Computed values

With hybrid DFT (HSE06), we obtain for In$_{2}$BaSe$_{2}$ [R$\bar{3}$m] (carriers: both) an electron mass in HSE06, in the lightest direction of 0.36 mₑ, an electron mass in HSE06, in the heaviest direction of 0.77 mₑ, an assured density-of-states mass of the electrons in HSE06 of 1.65 mₑ, a complexity factor of the electrons in HSE06 of 7.3, an assured complexity factor of the electrons in HSE06 of 7.3 and a least vertical distance from the electrons' band to the next, near its edge, in HSE06 of 0.66 eV.